When zinc-blende AlAs (F-43m) is calculated with DFT (LDA), the unit-cell volume (Z = 4) is 179.1 Å³ and the volume per atom is 22.38 Å³. We ran SevenNet-0 (machine-learned potential) on tetragonal AuCoP (P4/nmm, #129) and found that its unit-cell volume is 83.61 Å³ and its number of atoms in the cell is 6. When tetragonal ScNb4C4H (I4/m, #87) is calculated with DFT-r2SCAN, the unit-cell volume is 229.2 Å³ and the number of formula units Z is 2. When trigonal Ni2Pt5Si2Ge2 (P3m1, #156) is calculated with DFT-r2SCAN, the unit-cell volume (Z = 1) is 167.9 Å³.